BeCuP (space group P4/nmm) by r²SCAN => unit cell volume (6 atoms) 73.38 Å³
LaNaSe2 (space group R-3m) by r2SCAN+rVV10 => unit cell volume (hexagonal axes, Z = 3) 336.4 Å³